First-principles data

| crystal | symmetry | theory | incompressibility [GPa] |
|---|---|---|---|
| BeSiSb$_2$ | I$\bar{4}$2d | r2SCAN+rVV10 | 64 |